Computed values

We ran r2SCAN+rVV10 with independent particles and HSE06's gap on InGaBr4 (Pnna) and found that its absorption coefficient at 589 nm is 0.00 per μm.